Calculated properties

- tetragonal B2NP (No. 115): PBEsol m_h* (harmonic average over directions) 0.298 m₀, G_VRH 211.6 GPa, VRH Young's modulus 489.4 GPa, elastic constant C11 523.2 GPa, elastic constant C12 54.54 GPa
- In2F3 (C2/m): EV93 m_h* (harmonic average over directions) 0.821 m₀
- Cu2SiSSe2 (Cmc21): PBEsol m_h* (harmonic average over directions) 0.617 m₀
- Y4N2O3 (C2/m): PBEsol (remark: doubtful) m_h* (harmonic average over directions) 1.722 m₀
- monoclinic In3GaTeSe3 (No. 6): PBEsol (remark: doubtful: it relaxed to a cell whose proportions differ from the given one's by over 8%) m_h* (harmonic average over directions) 0.350 m₀, G_VRH 20.30 GPa, VRH Young's modulus 50.78 GPa, maximum zone-centre phonon frequency ω_max of the modelled cell 236.9 cm-1, VRH Poisson's ratio 0.251, longitudinal sound speed in the polycrystalline material 3.129 km s⁻¹
- C26H10F4S4 (P21/c), at 1.5 GPa: r2SCAN+D3(BJ) (remark: doubtful: the k-points may have missed a band edge, or a crossing of bands) m_h* (harmonic average over directions) 4.234 m₀
- monoclinic ZrW2O8 (No. 12): LDA (remark: doubtful) m_h* (harmonic average over directions) 2.863 m₀
- LiGeP (P3m1): PBEsol m_h* (harmonic average over directions) 0.501 m₀, G_VRH 24.39 GPa, VRH Young's modulus 61.18 GPa, elastic constant C11 120.3 GPa, elastic constant C12 28.03 GPa
- monoclinic Si3CN4 (No. 6): r²SCAN m_h* (harmonic average over directions) 0.609 m₀, maximum zone-centre phonon frequency ω_max of the modelled cell 1101 cm-1, ΔH_mix relative to CN (Pnnm) and SiN (Pnnm) 178.9 meV atom⁻¹
- cubic Li3OI (No. 221): PBEsol m_h* (harmonic average over directions) 0.892 m₀, G_VRH 34.62 GPa, VRH Young's modulus 83.83 GPa, elastic constant C11 79.15 GPa, elastic constant C12 32.89 GPa
- rhombohedral HgSnCl6 (No. 148): r²SCAN m_h* (harmonic average over directions) 1.628 m₀
- trigonal MoW3S7Te (No. 156): vdW-DF-C09 (remark: doubtful: the gap is so narrow that the bands may be inverted) m_h* (harmonic average over directions) 1.138 m₀
- tetragonal NaBZrO4 (No. 82): EV93 m_h* (harmonic average over directions) 3.020 m₀
- monoclinic Ba2CaB2S6 (No. 12): PBEsol m_h* (harmonic average over directions) 0.645 m₀, G_VRH 17.33 GPa, VRH Young's modulus 45.82 GPa, VRH Poisson's ratio 0.322, longitudinal sound speed in the polycrystalline material 4.381 km s⁻¹, transverse elastic wave velocity in the polycrystal 2.244 km s⁻¹
- monoclinic C7H11NO4 (No. 4), at 4 GPa: rVV10 m_h* (harmonic average over directions) 2.160 m₀
- rhombohedral LuScO3 (No. 160): PBEsol m_h* (harmonic average over directions) 0.930 m₀, G_VRH 62.57 GPa, VRH Young's modulus 166.9 GPa, elastic constant C11 263.8 GPa, elastic constant C12 149.1 GPa
- CuPN2 (I-42d), +0.8% biaxial strain in the (100) plane: r²SCAN (remark: doubtful) m_h* (harmonic average over directions) 2.027 m₀
- monoclinic BaSrBiSbO6 (No. 8): LDA (remark: doubtful) m_h* (harmonic average over directions) 1.253 m₀
- tetragonal CuMg2GaS4 (No. 82): MVS (remark: doubtful) m_h* (harmonic average over directions) 1.190 m₀
- Fr2NaTl3Cl6 (Amm2): PBEsol m_h* (harmonic average over directions) 0.754 m₀
- monoclinic Y2SnGeO7 (No. 8): SG4 (remark: doubtful) m_h* (harmonic average over directions) 2.353 m₀
- trigonal FrKAgAuTe2 (No. 156), 1 + 1 superlattice: HSE06 (remark: doubtful: the gap is so narrow that the bands may be inverted) m_h* (harmonic average over directions) 0.048 m₀
- CsLaSeTe (R3m): mBJ m_h* (harmonic average over directions) 0.840 m₀
- monoclinic C6H4Br2S (No. 14): SG4 m_h* (harmonic average over directions) 2.575 m₀